According to r²SCAN, La2FeC4 (Ibam) (remark: metallic, and in good metals electrons carry most of the heat) has a bulk over shear modulus of 2.34, a longitudinal sound speed of 5.26 km/s, a transverse sound speed of 2.74 km/s, a mean sound speed of 3.07 km/s, a Debye temperature of 369 K and a minimum lattice thermal conductivity of 0.97 W/(m K).
At the r2SCAN+rVV10 level, triclinic Cu(C3H4O3N)2·2H2O (P-1, No. 2) shows a bulk over shear modulus of 2.14, a longitudinal sound speed of 3.97 km/s, a transverse sound speed of 2.13 km/s, a mean sound speed of 2.38 km/s, a Debye temperature of 347 K and a minimum lattice thermal conductivity of 1.1 W/(m K).
At the r²SCAN level, orthorhombic ordered Sr0.5Ca0.5Zn2 (Imm2, No. 44) (remark: metallic, and in good metals electrons carry most of the heat) shows a bulk over shear modulus of 2.00, a longitudinal sound speed of 3.88 km/s, a transverse sound speed of 2.13 km/s, a mean sound speed of 2.37 km/s, a Debye temperature of 252 K and a minimum lattice thermal conductivity of 0.58 W/(m K).
According to r²SCAN, V4Fe3Co (P4/mmm) (remark: metallic, and in good metals electrons carry most of the heat) has a bulk over shear modulus of 1.50, a longitudinal sound speed of 6.05 km/s, a transverse sound speed of 3.59 km/s, a mean sound speed of 3.98 km/s, a Debye temperature of 512 K and a minimum lattice thermal conductivity of 1.4 W/(m K).